Task: estimate the DFT (r2SCAN) result for BiYTl2S4 (P-1, no. 2) (remark: doubtful: it includes the strain energy of another functional's geometry).
Answer: ΔE relative to the P2/m ordered structure (46% unlike pairs) 185.5 meV atom⁻¹